DFT results

BiZn₂ScO₆ (space group R3, rhombohedral) by r²SCAN → band gap pressure coefficient 18.6 meV/GPa, calculated band gap volume deformation potential -3.08 eV, calculated a_V (lowest direct gap) -3.08 eV, bulk modulus 166 GPa
ordered Na₀.₅Li₁.₅Ge (space group Pnma, orthorhombic) by r²SCAN → elastic stiffness C11 94.9 GPa, elastic stiffness C12 2.4 GPa, elastic stiffness C13 3.3 GPa, elastic stiffness C22 69.0 GPa, elastic stiffness C23 19.2 GPa, elastic stiffness C33 65.2 GPa
(001) Ba₂SrB₁₈ surface (space group P4/mmm, tetragonal), top layer B, then 4 B, B, Ba, B, 4 B, B and Sr and, on the other side, top layer Ba, then B, 4 B, B and Sr by r²SCAN → mean surface excess energy per unit area 2.23 J m⁻², average isotropic surface stress (positive = tensile) -0.6 N/m
Cu2Hg2SF6 (space group Fd-3m) by r²SCAN → total magnetic moment per atom 0.18 Bohr magnetons per atom
Ca₂Pt₅Ga₄ (space group Fmmm, orthorhombic) by r²SCAN → interband imaginary permittivity ε″ at 0.5 eV 80, interband imaginary permittivity ε″ at 0.75 eV 48, interband imaginary permittivity ε″ at 1 eV 33, interband imaginary permittivity ε″ at 1.25 eV 23, interband imaginary permittivity ε″ at 1.5 eV 21, interband imaginary permittivity ε″ at 2 eV 12
CdScGaSe₂Te₂ (space group C2, monoclinic) by r²SCAN → calculated lowest direct band-gap energy E_dir 1.857 eV
PrPtSb (space group P6₃mc, hexagonal) by r²SCAN → Pr 5d orbital occupancy per atom 2.1, occupied Pr 5d band center relative to the Fermi level -2.93 eV, Pt 5d orbital occupancy per atom 9.1, occupied Pt 5d band center relative to the Fermi level -3.53 eV, Sb 5s orbital occupancy per atom 1.5, occupied Sb 5s band center relative to the Fermi level -10.32 eV
PtSi (011)/TaVO₅ (100) interface by r2SCAN+rVV10 (remark: this method failed a lab check: work of separation) → ideal work of separation (W_sep) 0.936 J m⁻²
corundum-type Ga₂O₃, uniaxial strain ε = +3% along [1-100] by RS-DDH → calculated E_gap 5.15 eV; vs lab value: unstrained Ga2O3 (α, corundum, R-3c): band gap 5.1 eV
Cu₂AlBSe₄ (space group I-4, tetragonal), uniaxial strain ε = -1.5% along [001] by HSE (remark: without LO-TO splitting) → ω_max(Γ) 572 1/cm
MgRuZn₃ (space group P2/m, monoclinic) by r²SCAN → average QTAIM charge of Mg 1.58 e, average QTAIM charge of Ru -1.01 e, average QTAIM charge of Zn -0.19 e
Sr₃Ga (space group P6₃/m, hexagonal) by r²SCAN → K_0 18 GPa
SrPd₂GeSb (space group P4/nmm, tetragonal) by r²SCAN → total DOS at the Fermi energy calculated with SOC 0.49 per eV per atom
TiNb₂As (space group I-4, tetragonal) by r²SCAN → elastic stiffness C11 226 GPa, elastic stiffness C12 172 GPa, elastic stiffness C13 116 GPa, elastic stiffness C33 316 GPa, elastic stiffness C44 64.4 GPa, elastic stiffness C66 79.4 GPa
CdCN2 (space group R-3m), (11-20) surface, 12.3 Å film by r2SCAN+D3(BJ) → E_surf 0.71 J m⁻²
Rb3Ag2UCl9 (space group C2/m) by r2SCAN+U → effective DOS N_v (T = 300 K) 4.9e+19 cm^-3, energy separation to the next valence band of the same spin 0.15 eV, energy spacing ΔE between the α- and β-spin valence-band tops 0.02 eV